Computed values

GaIn₂Sb₃ (space group P3m1) / DFT (PBE) / unit cell volume (6 atoms): 204.3 Å³
pyrochlore-type La₂Zr₂O₇ / HSE12 / unit cell volume (88 atoms): 1248 Å³
Mg6WTeO12 (space group R-3) / DFT (PBEsol) / unit cell volume (hexagonal axes, Z = 3): 659.0 Å³ / volume per atom: 10.98 Å³
HfZrMoS₆ (space group P3̄1c) / r²SCAN+D3(BJ) (remark: doubtful: the cells may be in different spin or electronic states, so their differences needn't come from the stated change) / unit cell volume: 378.7 Å³ / number of atoms in the cell: 18 / volume per atom: 21.04 Å³
C₆H₉GaF₃NO (space group P2₁/c) / optPBE-vdW / unit cell volume: 841.0 Å³ / number of formula units Z: 4 / volume per atom: 10.01 Å³
NiAs-type PdTe / DFT-LDA / unit cell volume (Z = 2): 82.12 Å³
Ba₂HfNbTe₆ (space group Cm) / DFT (r2SCAN) / unit cell volume: 1400 Å³ / number of atoms in the cell: 40
Ca2Cr2O5 (space group Ima2) / r²SCAN+U+rVV10 / unit cell volume: 436.7 Å³ / number of formula units Z: 4
half-Heusler FeTiTe / DFT (PBEsol) / unit cell volume: 195.8 Å³ / number of formula units Z: 4 / volume per atom: 16.32 Å³
Ba₈RhPt₂ (space group C2/m) / r²SCAN+rVV10 / unit cell volume (Z = 2): 1023 Å³
InGa₂N₃ (space group P3m1) / DFT-LDA / unit cell volume: 75.20 Å³ / number of formula units Z: 1 / volume per atom: 12.53 Å³
ZrCu2In (space group Fm-3m) / DFT (PBEsol) / unit cell volume: 255.6 Å³ / number of formula units Z: 4
PbAlS2F (space group P4/mmm) / DFT (PBEsol) / unit cell volume (5 atoms): 85.97 Å³
K2BaGeO4 (space group I-4) / DFT (PBEsol) / unit cell volume: 318.8 Å³ / number of formula units Z: 2
TaV₂Ga (space group P4/mmm) / DFT (PBEsol) / unit cell volume: 57.91 Å³ / number of formula units Z: 1
CrNi₂Ag (space group P4/mmm) / DFT-LDA / unit cell volume: 46.95 Å³ / number of formula units Z: 1
TiRh₂In (space group Fm3̄m) / DFT (PBEsol) / unit cell volume: 244.4 Å³ / number of formula units Z: 4
Ba₄CoCuO₆ (space group C2/m) / HISS / unit cell volume: 415.9 Å³ / number of formula units Z: 2
FeIr₂Sn₃ (space group Cmmm) / DFT (PBEsol) / unit cell volume (Z = 2): 225.9 Å³
GaMoO₃ (space group C2/c) / r²SCAN+U / unit cell volume (Z = 8): 520.0 Å³ / volume per atom: 13.00 Å³
LuSbO₃ (space group R3̄) / MACE-MPA-0+D3(BJ) (machine-learned potential) / unit cell volume (hexagonal axes, Z = 6): 460.3 Å³
GaBNSb (space group R3m) / DFT-LDA / unit cell volume (hexagonal axes, Z = 3): 177.4 Å³ / volume per atom: 14.78 Å³
BaPdSb (space group Pnma) / DFT (r2SCAN) / unit cell volume: 325.8 Å³ / number of formula units Z: 4 / volume per atom: 27.15 Å³
ordered BaSrTiTe₃.₅Se₀.₅ (space group P1) / hybrid DFT (HSE06) / unit cell volume: 510.5 Å³ / number of atoms in the cell: 14 / volume per atom: 36.46 Å³
Ta₅O₁₂ (space group C2) / DFT (PBE) / unit cell volume: 579.0 Å³ / number of atoms in the cell: 34
InAlSb2 (space group P3m1) / optB88-vdW / unit cell volume: 133.7 Å³ / number of formula units Z: 1
AlBP2 (space group P-4m2) / PET-OMat-S+D3(BJ) (machine-learned potential) / unit cell volume (Z = 1): 62.36 Å³
CaAuCuSi₂ (space group I4̄m2) / MACE-MPA-0 (machine-learned potential) / unit cell volume (10 atoms): 178.8 Å³
As2STe2 (space group P2/m) / BEEF-vdW / unit cell volume: 275.6 Å³ / number of atoms in the cell: 10
BaP₂ (space group P2₁/c) / DFT (r2SCAN) / unit cell volume (18 atoms): 489.4 Å³
MgB₂H₂ (space group P3̄m1) / DFT (PBE) / unit cell volume: 34.50 Å³ / number of atoms in the cell: 5
TiVCN (space group R3m) / DFT (r2SCAN) / unit cell volume (hexagonal axes, 12 atoms): 111.5 Å³ / volume per atom: 9.288 Å³